Calculated properties

rutile GeO2, vacancy on the Ge sublattice
functional: r2SCAN with HSE06 band edges
reorganization energy for electron capture by the q = -1 defect: 0.47 eV
avg. phonon energy (e⁻ capture at q = -1): 66 meV
lower bound to the Huang-Rhys S factor for electron capture at a centre in charge state -1: 7.2